{"compound": "tetragonal ordered Cd0.5Zn0.5Te(103)", "space_group": "I-42d", "method": "r2SCAN+rVV10", "surface energy [J/m2]": 0.54}
{"compound": "amorphous zinc tin indium oxide (Sn/(Zn+Sn+In) = 0.3, In/(Zn+Sn+In) = 0.15)", "method": "r2SCAN+rVV10", "remark": "a learned potential made the glass", "dens. [g cm⁻³]": 6.14}
{"compound": "orthorhombic PbSnS2", "space_group": "Pmc2_1", "method": "HSE", "theoretical minimum direct band gap [eV]": 1.58, "theoretical E_gap with SO coupling [eV]": 0.81, "theoretical smallest direct gap including spin–orbit coupling (SOC) [eV]": 1.17, "measured": "PbSnS2 (Pnma): optical gap 1.05 eV"}
{"compound": "Ba3Bi4O12", "space_group": "Im-3m", "system": "(110) surface, ending in half a plane of O over O and, on the other side, ending in half a plane of O over BaBi2O2", "method": "r²SCAN", "mean surface excess energy per unit area [J/m2]": 1.02, "mean tensile surface stress averaged over in-plane directions [N/m]": 0.5}
{"compound": "ZrSiS", "space_group": "P4/nmm", "method": "r2SCAN + SOC", "remark": "The undoped crystal's own electrons and holes change the coefficient by 10 μV/K or more up to 10²⁰ per cm³ at 300 K, up to 10²¹ at 600 K and up to 10²¹ at 900 K, and the second set's often at heavier doping and lower temperature too. Those values hang on the overlap, and on giving electrons and holes the same relaxation time. r2SCAN can close a real gap", "S_undoped(900 K) [μV K⁻¹]": 20}
{"compound": "orthorhombic K2NaGaAs2", "space_group": "Ibam", "system": "for T = 300 K", "method": "r2SCAN+rVV10", "cubic-to-harmonic force ratio in percent at classical thermal displacements": 25, "percent of heat-carrying phonon scattering due to four-phonon processes": 9, "coherence contribution to lattice thermal conductivity in percent": 7}
{"compound": "hexagonal DyMgPd", "space_group": "P-62m", "method": "r²SCAN", "remark": "4f moments left out", "net magnetization [Bohr magnetons per atom]": 0.00}
{"compound": "cubic GeTe (100) with a Ta (100) overlayer", "method": "r2SCAN+rVV10", "minimum interfacial distance [angstrom]": 2.51, "interface dipole Δ [eV]": -0.59}
{"compound": "orthorhombic Sm(SeO3)Cl", "space_group": "Pnma", "system": "substitutional sulfur impurity at the chlorine site", "method": "r2SCAN with HSE06 band edges", "0–0 transition energy for electron capture starting from charge state 0 [eV]": 3.45, "relaxation energy E_rel (electron capture, initial charge 0) [eV]": 0.89, "mean phonon energy of the q → q − 1 electron-capture transition with q = 0 [meV]": 38, "lower-bound Huang-Rhys factor for capture of an electron by the defect with charge 0": 23.5, "classical barrier for nonradiative electron capture in the 0 charge state [eV]": 1.84, "E_em (radiative e⁻ capture, initial charge 0) [eV]": 2.56}
{"compound": "Fe (110)/anatase-type TiO2 (101) interface", "method": "r2SCAN+rVV10", "interfacial distance [angstrom]": 1.55}
{"compound": "orthorhombic TaMoB3", "space_group": "Cmcm", "method": "r²SCAN", "absolute value of eQV_zz/h at the molybdenum nucleus [MHz]": 2.08, "Mo NQR frequency ν_NQR (highest line) [MHz]": 0.580}
{"compound": "SrGe2Te3", "space_group": "P-3m1", "method": "r²SCAN", "bulk modulus [GPa]": 45}
{"compound": "rhombohedral ordered MgSe0.5S0.5", "space_group": "R-3m", "system": "hole-type charge carriers", "method": "HSE06 + SOC", "max. power factor/τ (T = 300 K) [×10¹⁰ W/(m K² s)]": 5.4, "max. power factor/τ (T = 600 K) [×10¹⁰ W/(m K² s)]": 18, "max. power factor/τ (T = 900 K) [×10¹⁰ W/(m K² s)]": 37}
{"compound": "rhombohedral La2TeF4(10-14)", "space_group": "R-3m", "system": "terminated by F over F and La", "method": "r²SCAN", "mean in-plane tensile surface stress [N/m]": 0.7}
{"compound": "ZrGe2 deposited on CdSe (10-10)", "method": "r2SCAN with HSE06 band edges", "remark": "this method failed a lab check: a barrier's change between two contacts on one III–V crystal; this method failed a lab check: a barrier's change between two nitrides or other such compounds on Si or Ge", "electron injection barrier [eV]": 0.189, "hole injection barrier [eV]": 1.23}
{"compound": "triclinic MgNiZn3", "space_group": "P1", "method": "r²SCAN", "width of the photon-energy range with hyperbolic dispersion [eV]": 0.00, "average imaginary part of the interband relative permittivity (800–2500 nm)": 46}
{"compound": "cubic Cs2NaGdBr6", "space_group": "Fm-3m", "method": "HSE", "theoretical minimum direct band gap [eV]": 5.26}
{"compound": "monoclinic C10Cl4N4S4", "space_group": "P2_1/c", "method": "r²SCAN", "remark": "doubtful", "conduction-band effective mass [mₑ]": 4.46}
{"compound": "trigonal Ba5Ta4O15", "space_group": "P-3m1", "system": "for T = 300 K", "method": "r²SCAN", "phonon thermal conductivity [W/(m K)]": 3.4, "lattice thermal conductivity without isotope scattering [W/(m K)]": 3.4, "lattice thermal conductivity of a polycrystal with 100 nm grains [W/(m K)]": 2.7, "lattice thermal diffusivity [mm²/s]": 1.5, "C_V per unit volume [MJ/(m³ K)]": 2.33, "heat-capacity-weighted anharmonic phonon linewidth as a percentage of frequency": 1.9}
{"compound": "Ca2Nb3O8", "space_group": "C2/m", "method": "r²SCAN", "energy above hull (E_hull) [meV atom⁻¹]": 103, "cohesive energy [eV per atom]": 6.53, "mass per unit volume [g cm⁻³]": 4.67}
{"compound": "monoclinic Re3S4Cl", "space_group": "P2_1/c", "method": "r2SCAN shifted to the HSE06 gap", "refractive index for 589 nm light polarised parallel to the b-axis": 3.02, "refractive index at 589 nm approximately along c*": 3.04, "refractive index at 589 nm in a direction 7° from the a axis": 3.30}
{"compound": "tetragonal Rb2HgPdBr6", "space_group": "I4/mmm", "method": "HSE", "theoretical energy gap [eV]": 1.51}
{"compound": "cubic La2O3 (110) with a LaPt2 (110) overlayer", "method": "r2SCAN+rVV10", "minimum interfacial distance [angstrom]": 2.11, "interface dipole Δ [eV]": 2.03}
{"compound": "orthorhombic NiPd4Al", "space_group": "Cmmm", "method": "r²SCAN", "DOS at the Fermi level [per eV per atom]": 0.51}